Computed values

DFT-r2SCAN predicts that disilicon dinitride oxide (Si<sub>2</sub>N<sub>2</sub>O) in Cc, no. 9 has a cell volume V (Z = 4) of 224.5 Å³.
PET-OMAD-S (machine-learned potential) predicts that BaScAu<sub>2</sub>Ga<sub>2</sub> in P-3m1, no. 164 has a cell volume V (6 atoms) of 134.8 Å³ and a volume per atom of 22.47 Å³.
DFT (LDA) gives rhombohedral tungsten disulphide a cell volume V (hexagonal axes, 9 atoms) of 154.0 Å³ and a volume per atom of 17.11 Å³.
PET-OMat-S (machine-learned potential) gives In<sub>2</sub>AlP<sub>2</sub>As in P3m1, no. 156 a cell volume V of 152.6 Å³, a number of formula units Z of 1 and a volume per atom of 25.43 Å³.
DFT-r2SCAN gives BaCaMg<sub>2</sub>In<sub>2</sub> in P-3m1, no. 164 a cell volume V of 187.7 Å³ and a number of formula units Z of 1.
DFT-PBEsol gives LaPO<sub>3</sub> in R3m, no. 160 a cell volume V (hexagonal axes) of 234.8 Å³ and a number of formula units Z of 3.
DFT-r2SCAN gives CaAu<sub>4</sub>P<sub>2</sub> in Cmmm, no. 65 a cell volume V of 257.3 Å³, a number of atoms in the cell of 14 and a volume per atom of 18.38 Å³.
DFT-r2SCAN gives Nb<sub>6</sub>FeBi<sub>2</sub> in P-62m, no. 189 a cell volume V of 170.3 Å³ and a number of formula units Z of 1.